Calculated properties

According to r²SCAN, CaPtGe [P2₁/c] has a real part of the dielectric function at 633 nm of -0.99 and a dielectric loss factor ε″ at 633 nm wavelength of 18.
According to r²SCAN, ZrPd2Be3 [P6/mmm] has an ω_log (r2SCAN) of 18.2 meV, a clean-limit London penetration depth (r2SCAN) of 59 nm, a ξ_0 (clean limit, r2SCAN) of 10 nm, a relative spread of the superconducting gap Δ_k across the Fermi surface in r2SCAN of 79 % and an electron–phonon coupling constant times mean square phonon energy in r2SCAN of 702 meV².
At the r²SCAN level, monoclinic Ta₆S shows a shear modulus of 82.2 GPa, a Young's modulus (Y) of 217 GPa, a lateral contraction ratio ν of 0.32, a mass density of 15.1 g/cm3, a modulus of hydrostatic compression of 203 GPa and a universal anisotropic index of 0.28. Experiment gives Ta6S (C2/c) a density of 15.21 g/cm³ (directly measured density).
At the r²SCAN level, MgMnAu₂ [P4/mmm] shows a Bader partial charge averaged over Mg sites of 1.63 e, a Bader partial charge averaged over Mn sites of 0.93 e and a Bader partial charge averaged over Au sites of -1.28 e.
According to r2SCAN with HSE06 band edges, a Mg atom occupying an Y lattice site (MgY) in NaY(PO₄)F [C2/m] (remark: further charges may be stable) has a number of unpaired electrons in the 0 charge state of 1 and a number of unpaired electrons in the -1 charge state of 0.00.
At the r²SCAN level, ScPdCuSi₂ [I4̄m2] shows a Si 3p orbital occupancy per atom of 3.2 and an occupied Si 3p band centre relative to E_F of -3.82 eV.
According to r²SCAN, AuSb₂As [R3̄m] has a reflectivity (450 nm) of 87 %, a reflectivity (550 nm) of 87 %, a reflectivity (633 nm) of 88 % and a reflectivity (650 nm) of 88 %.
At the r²SCAN level, Sm3NiAlS7 [P63] shows a Sm 5d orbital occupancy per atom of 1.8, a Ni 3d orbital occupancy per atom of 8.5, a normalized first moment of the occupied Ni 3d projected density of states about the VBM of -2.20 eV, an Al 3p orbital occupancy per atom of 1.6, a S 3p orbital occupancy per atom of 4.8 and a normalized first moment of the occupied S 3p projected density of states about the VBM of -2.39 eV.